Computed values

Formula & Space group & System & Theory & Remark & Result \\
\hline
tetragonal SnRaLiNaSe$_4$ & I$\bar{4}$ & - & mTASK & - & E$_{onset}$ (α = 10 μm⁻¹) 3.765 eV; optical reflectance for 589 nm light 12.50 %; 589 nm refractive index 2.094; k at 589 nm 0.000; 193 nm refractive index 2.445; k at 193 nm 0.977 \\
orthorhombic CsMg₃ZnPAs₂ & Pmm2, orthorhombic & - & SCAN0 & - & E$_{onset}$ (α = 10 μm⁻¹) 3.708 eV; optical reflectance for 589 nm light 20.72 %; 589 nm refractive index 2.671; k at 589 nm 0.000; 193 nm refractive index 1.999; k at 193 nm 2.512 \\
tetragonal InPt$_2$Ti$_2$Sb & I$\bar{4}$2d & - & r2SCAN & - & E$_{onset}$ (α = 10 μm⁻¹) 1.528 eV; optical reflectance for 589 nm light 55.69 %; 589 nm refractive index 4.352; k at 589 nm 3.263; 193 nm refractive index 1.557; k at 193 nm 2.302 \\
tetragonal Na$_2$CAs$_2$ & I4/mmm & - & SCAN0 & - & E$_{onset}$ (α = 10 μm⁻¹) 2.232 eV; optical reflectance for 589 nm light 28.38 %; 589 nm refractive index 3.277; k at 589 nm 0.096; 193 nm refractive index 1.378; k at 193 nm 0.780 \\
tetragonal SrKAs & P4/nmm & using the KSrSb cell parameters & TASK & - & E$_{onset}$ (α = 10 μm⁻¹) 3.302 eV; optical reflectance for 589 nm light 13.68 %; 589 nm refractive index 2.174; k at 589 nm 0.000; 193 nm refractive index 1.104; k at 193 nm 1.194 \\
tetragonal Zr$_3$HfO$_8$ & I$\bar{4}$2m & - & r2SCAN & - & E$_{onset}$ (α = 10 μm⁻¹) 5.011 eV; optical reflectance for 589 nm light 15.20 %; 589 nm refractive index 2.278; k at 589 nm 0.000; 193 nm refractive index 2.975; k at 193 nm 0.963 \\
monoclinic YSbCu$_2$Te$_4$ & P2/m & - & r2SCAN & - & E$_{onset}$ (α = 10 μm⁻¹) 1.742 eV; optical reflectance for 589 nm light 50.02 %; 589 nm refractive index 5.137; k at 589 nm 1.857; 193 nm refractive index 1.389; k at 193 nm 1.901 \\
trigonal LaLi$_3$As$_2$ & P$\bar{3}$m1 & - & PBEsol & - & E$_{onset}$ (α = 10 μm⁻¹) 1.102 eV; optical reflectance for 589 nm light 41.06 %; 589 nm refractive index 3.909; k at 589 nm 1.560; 193 nm refractive index 1.152; k at 193 nm 2.290 \\
tetragonal LiIn₂AsS₂ & I-4m2, tetragonal & - & N12 & - & E$_{onset}$ (α = 10 μm⁻¹) 2.147 eV; optical reflectance for 589 nm light 26.81 %; 589 nm refractive index 3.081; k at 589 nm 0.430; 193 nm refractive index 1.610; k at 193 nm 1.912 \\
orthorhombic magnesium silicon nitride & - & at 4 GPa & PBEsol & - & E$_{onset}$ (α = 10 μm⁻¹) 5.364 eV; optical reflectance for 589 nm light 13.73 %; 589 nm refractive index 2.177; k at 589 nm 0.000; 193 nm refractive index 2.936; k at 193 nm 0.904 \\
tetragonal Ga$_2$SSe$_2$ & I4$_1$md & - & RS-DDH & - & E$_{onset}$ (α = 10 μm⁻¹) 3.950 eV; optical reflectance for 589 nm light 16.96 %; 589 nm refractive index 2.400; k at 589 nm 0.000; 193 nm refractive index 2.682; k at 193 nm 1.675 \\
rhombohedral B$_5$AlN$_4$As$_2$ & R3 & - & r2SCAN0 & - & E$_{onset}$ (α = 10 μm⁻¹) 4.776 eV; optical reflectance for 589 nm light 18.55 %; 589 nm refractive index 2.513; k at 589 nm 0.000; 193 nm refractive index 2.974; k at 193 nm 0.917 \\
triclinic CdZnMg$_2$O$_4$ & P1 & Cm-type ordering & HSE06 & - & E$_{onset}$ (α = 10 μm⁻¹) 4.425 eV; optical reflectance for 589 nm light 9.978 %; 589 nm refractive index 1.923; k at 589 nm 0.000; 193 nm refractive index 2.130; k at 193 nm 0.491 \\
rhombohedral ZnCd$_4$O$_5$ & R3m & at 8 GPa & HSE06 & doubtful: the result may have an error that comes from the set-up or the analysis & E$_{onset}$ (α = 10 μm⁻¹) 1.589 eV \\
monoclinic tricalcium tungstate & P2$_1$/c & - & r2SCAN & - & E$_{onset}$ (α = 10 μm⁻¹) 4.061 eV; optical reflectance for 589 nm light 13.94 %; 589 nm refractive index 2.191; k at 589 nm 0.000; 193 nm refractive index 1.591; k at 193 nm 0.566 \\
tetragonal VTaP$_2$O$_{10}$ & P4mm & - & DD-RSH-CAM & - & E$_{onset}$ (α = 10 μm⁻¹) 5.002 eV; optical reflectance for 589 nm light 9.605 %; 589 nm refractive index 1.898; k at 589 nm 0.000; 193 nm refractive index 2.132; k at 193 nm 0.629 \\